DFT results

AuIr2Y3 in P4/mmm was studied in r2SCAN meta-GGA, where its energy above the convex hull equals 4 meV per atom, its E_coh per atom equals 5.90 eV atom⁻¹, its DOS at the Fermi level equals 0.42 per eV per atom, its Sommerfeld parameter γ from the bare DOS at EF equals 5.88 mJ/(mol K²), its calculated density equals 11.19 g cm⁻³ and its heat of formation with spin-orbit effects included equals -0.883 eV atom⁻¹.

Within r2SCAN meta-GGA, AuCu5 in P4/mmm is found to have an energy above the convex hull of 40 meV per atom, an E_coh per atom of 3.80 eV atom⁻¹, a DOS at the Fermi level of 0.28 per eV per atom, a Sommerfeld parameter γ from the bare DOS at EF of 3.96 mJ/(mol K²), a calculated density of 11.35 g cm⁻³ and a heat of formation with spin-orbit effects included of 0.007 eV atom⁻¹.

Within r2SCAN+DMFT at 600 K with a fixed double counting, Fe5PbY12 in Immm (double counting: fixed, bands: r2scan, kelvin: 600) is found to have a magnetic-ion PDOS normalized to the total DOS at the poorer DMFT gap edge (0 when the gap is absent or determined by a wide band) of 0.00 % and an electronic heat capacity coefficient by DMFT of 67 mJ/(mol K²).

Within r2SCAN meta-GGA, Ir5Ti6V in Cmmm is found to have an energy above the convex hull of 13 meV per atom, an E_coh per atom of 6.56 eV atom⁻¹, a DOS at the Fermi level of 0.45 per eV per atom, a Sommerfeld parameter γ from the bare DOS at EF of 12.6 mJ/(mol K²), a calculated density of 12.2 g cm⁻³ and a heat of formation with spin-orbit effects included of -0.862 eV atom⁻¹.

Ba3BiN in P6_3/mmc was studied in r2SCAN, harmonic, where its high-to-low edge ratio of the lowest-lying vibrational band gap at the r2SCAN level (1 if no gap opens) equals 1.25, its DFT-r2SCAN zero point energy equals 21.8 meV per atom and its phonon entropy at 298 K calculated with r2SCAN equals 235.0 J/(mol K).

AgNbNi4 in F-43m was studied in r2SCAN meta-GGA, where its energy above the convex hull equals 70 meV per atom, its E_coh per atom equals 4.77 eV atom⁻¹, its DOS at the Fermi level equals 0.54 per eV per atom, its Sommerfeld parameter γ from the bare DOS at EF equals 7.56 mJ/(mol K²) and its calculated density equals 9.70 g cm⁻³.

Within r2SCAN meta-GGA, C4IrZr6 in Cmcm is found to have an energy above the convex hull of 13 meV per atom, an E_coh per atom of 7.47 eV atom⁻¹, a DOS at the Fermi level of 0.25 per eV per atom, a Sommerfeld parameter γ from the bare DOS at EF of 6.5 mJ/(mol K²), a calculated density of 7.86 g cm⁻³ and a heat of formation with spin-orbit effects included of -0.951 eV atom⁻¹.

Within r2SCAN meta-GGA, Cu2Pd5Ti in I4/mmm is found to have an energy above the convex hull of 0.0 meV per atom, an E_coh per atom of 4.52 eV atom⁻¹, a DOS at the Fermi level of 0.28 per eV per atom, a Sommerfeld parameter γ from the bare DOS at EF of 5.28 mJ/(mol K²) and a calculated density of 10.47 g cm⁻³.

Co2Lu in Fd-3m (double counting: fixed, bands: pbesol, kelvin: 600) was studied in PBEsol+DMFT at 600 K with a fixed double counting, paramagnetic, where its DMFT gap in the paramagnetic phase equals 0.0 eV, its DFT+DMFT mass enhancement factor equals 1.47, its DMFT Sommerfeld coefficient Cel/T per formula unit equals 9.0 mJ/(mol K²), its largest PM-state long-lived site magnetic moment along one axis calculated with DMFT equals 0.26 Bohr magnetons and its maximum instantaneous local moment along a single axis (DMFT) equals 1.455 Bohr magnetons. When Co2Lu (Fd-3m) is measured, the band gap is 0 eV (a metal, no gap) and the Sommerfeld coefficient is 26.55 mJ/(mol K²) (zero field, at 0 K, low-temperature heat capacity).

KSnAs in P63mc was studied in r2SCAN+rVV10, where its constant-volume heat capacity at 50 K equals 33.0 J/(mol K), its constant-volume heat capacity at 100 K equals 56.7 J/(mol K), its constant-volume heat capacity at 200 K equals 69.3 J/(mol K), its constant-volume heat capacity at 298 K equals 72.3 J/(mol K), its constant-volume heat capacity at 600 K equals 74.1 J/(mol K) and its constant-volume heat capacity at 1000 K equals 74.7 J/(mol K).

NdCuSi in P63/mmc was studied in r2SCAN meta-GGA, where its energy above the convex hull equals 0.0 meV per atom, its DOS at the Fermi level equals 0.43 per eV per atom, its Sommerfeld parameter γ from the bare DOS at EF equals 3.06 mJ/(mol K²) and its calculated density equals 6.43 g cm⁻³.

Within r2SCAN meta-GGA, MgZn4Se5 in P3m1 is found to have a vibrational entropy at 50 K of 47 J/(mol K), a vibrational entropy at 100 K of 131 J/(mol K), a vibrational entropy at 200 K of 266 J/(mol K), a vibrational entropy at 298 K of 357 J/(mol K), a vibrational entropy at 600 K of 525 J/(mol K) and a vibrational entropy at 1000 K of 652 J/(mol K).

Ba3Zn3Al in Cmcm was studied in r2SCAN meta-GGA, where its energy above the convex hull equals 23 meV per atom, its E_coh per atom equals 2.22 eV atom⁻¹, its DOS at the Fermi level equals 0.51 per eV per atom, its Sommerfeld parameter γ from the bare DOS at EF equals 8.40 mJ/(mol K²) and its calculated density equals 4.83 g cm⁻³.

Al2O12Se3 in R-3 was studied in r2SCAN meta-GGA, where its vibrational entropy at 50 K equals 17 J/(mol K), its vibrational entropy at 100 K equals 68 J/(mol K), its vibrational entropy at 200 K equals 184 J/(mol K), its vibrational entropy at 298 K equals 286 J/(mol K), its vibrational entropy at 600 K equals 522 J/(mol K) and its vibrational entropy at 1000 K equals 721 J/(mol K).

Within r2SCAN+rVV10, RbCdInBi2 in I-4m2 is found to have an energy above the convex hull of 0.0 meV per atom, an E_coh per atom of 2.27 eV atom⁻¹, a DOS at the Fermi level of 0.21 per eV per atom, a Sommerfeld parameter γ from the bare DOS at EF of 2.50 mJ/(mol K²), a calculated density of 7.08 g cm⁻³ and a heat of formation with spin-orbit effects included of -0.291 eV atom⁻¹.

Within r2SCAN meta-GGA, Ge4Ir3NiSr2 in P-4m2 is found to have an energy above the convex hull of 86 meV per atom, an E_coh per atom of 5.10 eV atom⁻¹, a DOS at the Fermi level of 0.56 per eV per atom, a Sommerfeld parameter γ from the bare DOS at EF of 13.2 mJ/(mol K²), a calculated density of 9.83 g cm⁻³ and a heat of formation with spin-orbit effects included of -0.577 eV atom⁻¹.

Within r2SCAN meta-GGA, Fe3Hf2Zn in P6_3/mmc is found to have an energy above the convex hull of 59 meV per atom, an E_coh per atom of 4.90 eV atom⁻¹, a DOS at the Fermi level of 0.53 per eV per atom, a Sommerfeld parameter γ from the bare DOS at EF of 7.44 mJ/(mol K²), a calculated density of 11.14 g cm⁻³ and a heat of formation with spin-orbit effects included of -0.209 eV atom⁻¹.

Within PBEsol+DMFT, Ti2NbMoSe8 in Cm (+1.5% biaxial strain in the (100) plane) is found to have a Sommerfeld constant of 37.51 mJ/(mol K²).

Within r2SCAN meta-GGA, Ga4Ir3Ru in I4/mmm is found to have an energy above the convex hull of 0.0 meV per atom, an E_coh per atom of 5.35 eV atom⁻¹, a DOS at the Fermi level of 0.17 per eV per atom, a Sommerfeld parameter γ from the bare DOS at EF of 3.28 mJ/(mol K²), a calculated density of 14.5 g cm⁻³ and a heat of formation with spin-orbit effects included of -0.450 eV atom⁻¹.

Ba2Bi4In2La in C2/m was studied in r2SCAN+rVV10, where its energy above the convex hull equals 43 meV per atom, its E_coh per atom equals 3.49 eV atom⁻¹, its DOS at the Fermi level equals 0.38 per eV per atom, its Sommerfeld parameter γ from the bare DOS at EF equals 8.01 mJ/(mol K²), its calculated density equals 7.48 g cm⁻³ and its heat of formation with spin-orbit effects included equals -0.797 eV atom⁻¹.

Within DFT (PBEsol), In2O7Si2 in C2/m is found to have an isotropically averaged linear thermal expansion coefficient (TEC) at 300 K of 2.230 ppm/°C, a Grüneisen coefficient at a temperature of 300 K of 0.448, an isobaric heat capacity at 300 K of 189.5 J/(mol K) and a S(298.15 K) of 190.0 J/(mol K).

ordered Mg0.8Cd0.2Se in P3m1 was studied in r2SCAN+rVV10, where its vibrational entropy at 50 K equals 10.4 J/(mol K), its vibrational entropy at 100 K equals 26.0 J/(mol K), its vibrational entropy at 200 K equals 51.6 J/(mol K), its vibrational entropy at 298 K equals 69.4 J/(mol K), its vibrational entropy at 600 K equals 102.8 J/(mol K) and its vibrational entropy at 1000 K equals 128.0 J/(mol K).

Within r2SCAN+rVV10, a-C35B30N19Si16 (ρ = 2.620 g/cm³) (remark: a learned potential made the glass) is found to have a lattice vibrational entropy at 300 K of 0.947 k_B per atom and a zero-point vibrational energy of 129 meV per atom.

Within r2SCAN meta-GGA, Pd2In with 6 of 16 Pd atoms replaced by Cu is found to have a reaction volume change ΔV/V0 (elements → compound) of -10.75 %, an enthalpy of formation of -0.3844 eV/atom and a ΔE vs. competing phases of 0.0507 eV/atom.

Within r2SCAN meta-GGA, CsCu3O2 in P-3m1 is found to have a constant-volume heat capacity at 50 K of 53.4 J/(mol K), a constant-volume heat capacity at 100 K of 81.6 J/(mol K), a constant-volume heat capacity at 200 K of 110.4 J/(mol K), a constant-volume heat capacity at 298 K of 126.6 J/(mol K), a constant-volume heat capacity at 600 K of 142.8 J/(mol K) and a constant-volume heat capacity at 1000 K of 147.0 J/(mol K).

Within PBEsol+DMFT, Ca2RuIrGaSi in Pmm2 is found to have a Sommerfeld constant of 3.792 mJ/(mol K²).

Within PBEsol+DMFT, Al3Cu2HfNiSc2 in Amm2 (+1.2% equibiaxial strain in (001)) is found to have a Sommerfeld constant of 13.671 mJ/(mol K²).

Within r2SCAN meta-GGA, Nb3Pd in Pm-3n is found to have an isotropically averaged linear thermal expansion coefficient (TEC) at 300 K of 6.646 ppm/°C, a Grüneisen coefficient at a temperature of 300 K of 1.665, an isobaric heat capacity at 300 K of 99.28 J/(mol K) and a S(298.15 K) of 143.40 J/(mol K).

Within r2SCAN meta-GGA, Ge3La2Rh4Zr in P-4m2 is found to have an energy above the convex hull of 9 meV per atom, an E_coh per atom of 5.66 eV atom⁻¹, a DOS at the Fermi level of 0.44 per eV per atom, a Sommerfeld parameter γ from the bare DOS at EF of 10.3 mJ/(mol K²) and a calculated density of 8.60 g cm⁻³.

Within r2SCAN meta-GGA, YbAuAl in Pnma is found to have an energy above the convex hull of 0.0 meV per atom, an E_coh per atom of 3.83 eV atom⁻¹, a DOS at the Fermi level of 0.76 per eV per atom, a Sommerfeld parameter γ from the bare DOS at EF of 5.34 mJ/(mol K²), a calculated density of 10.66 g cm⁻³ and a heat of formation with spin-orbit effects included of -0.864 eV atom⁻¹.

Within r2SCAN meta-GGA, La3Pt4Zn4 in Immm is found to have a heat capacity per unit mass at 300 K of 0.190 J/(g K) and an electronic heat capacity of 3 J/(mol K).

Within PBEsol+DMFT, Au2Rh7 in P-31m is found to have a Sommerfeld constant of 49.428 mJ/(mol K²).